Calculated properties

[DFT (r2SCAN)] rhombohedral Mo4Nb3 [R-3m]: magnetic moment = 0.00 μB per formula unit
[DFT (r2SCAN)] tetragonal Ga3RhYGe [I4mm]: magnetic moment = 0.00 μB per formula unit
[DFT (r2SCAN)] trigonal Ir2CdO6 [P-31m]: magnetic moment = 0.00 μB per formula unit
[DFT-PBE] tetragonal CeB5C [P4mm]: magnetic moment = 0.25 μB per formula unit
[DFT (r2SCAN)] tetragonal Ru2NiZrB [P4/mmm]: magnetic moment = 0.91 μB per formula unit
[hybrid DFT (HSE06)] orthorhombic Ti2NaO4 [Pnma]: magnetic moment = 1.00 μB per formula unit
[DFT (r2SCAN)] monoclinic V8MnMg3O16 [Cm] (remark: another spin order may be lower): magnetic moment = 5.01 μB per formula unit
[DFT (r2SCAN)] tetragonal VScGe [I4/mmm]: magnetic moment = 0.00 μB per formula unit
[DFT (r2SCAN)] rhombohedral VScCa2O6 [R3]: magnetic moment = 0.00 μB per formula unit
[DFT-PBEsol] orthorhombic Pt2NiCo5 [Amm2]: magnetic moment = 9.99 μB per formula unit
[DFT (r2SCAN)] tetragonal Mn2LaAs2 [I4/mmm]: magnetic moment = 0.00 μB per formula unit
[r2SCAN+rVV10] monoclinic In2Ag2SiSe6 [Cc]: magnetic moment = 0.00 μB per formula unit
[DFT (r2SCAN)] tetragonal Al2CoMn [P4/mmm]: magnetic moment = 2.53 μB per formula unit
[r2SCAN+rVV10] monoclinic TiMn2Se6 [C2/m]: magnetic moment = 0.00 μB per formula unit
[hybrid DFT (HSE06)] orthorhombic V3Na8KO3S9 [Cmc2_1]: magnetic moment = 0.00 μB per formula unit
[r2SCAN+U] triclinic GeV2O6 [P-1] (remark: the magnetic order is undecided): magnetic moment = 2.00 μB per formula unit
[DFT (r2SCAN)] orthorhombic GaYGeO5 [Pbam]: magnetic moment = 0.00 μB per formula unit
[r2SCAN+rVV10] trigonal barium metavanadate (BaV2O6) [P-31m]: magnetic moment = 0.00 μB per formula unit
[r2SCAN+rVV10] trigonal K2CsSb2Br9 [P-3m1]: magnetic moment = 0.00 μB per formula unit
[DFT-PBE] FeCoNi4B6 [Cm] (remark: another spin order may be lower): magnetic moment = 0.64 μB per formula unit
[SOGGA] orthorhombic InZn2Ti3 [Cmmm]: magnetic moment = 0.09 μB per formula unit
[DFT (r2SCAN)] Ca2Zr5O12 [P-1]: magnetic moment = 0.00 μB per formula unit
[DFT (r2SCAN)] monoclinic PdAgCaF6 [C2/c]: magnetic moment = 0.00 μB per formula unit
[hybrid DFT (HSE06)] monoclinic Ni4PdFe [C2/m]: magnetic moment = 6.87 μB per formula unit
[DFT (r2SCAN)] tetragonal Al2Mg7Ag3Te12 [I-42m]: magnetic moment = 0.00 μB per formula unit
[DFT (r2SCAN)] orthorhombic SnRhLiO4 [Imma]: magnetic moment = 0.00 μB per formula unit
[DFT (r2SCAN)] tetragonal barium peroxide: magnetic moment = 0.00 μB per formula unit
[r2SCAN+rVV10] monoclinic Hf3ScSi4 [Pm]: magnetic moment = 0.00 μB per formula unit
[DFT (r2SCAN)] tetragonal PaYO4 [I4_1/amd]: magnetic moment = 0.00 μB per formula unit
[r2SCAN+rVV10] monoclinic AlSr3LiAs2Se2 [P2/m]: magnetic moment = 0.00 μB per formula unit
[DFT (r2SCAN)] SrHg2GeF6 [Fm-3m]: magnetic moment = 0.00 μB per formula unit
[DFT (r2SCAN)] tetragonal Fe4MgLiAs4 [P4mm]: magnetic moment = 0.00 μB per formula unit